Computed values

PBEsol+DMFT gives tetragonal HfTiGe [P4/nmm, tetragonal] (+3% biaxial strain in the (110) plane, other dimensions held) a Sommerfeld coefficient γ of 7.434 mJ/(mol K²).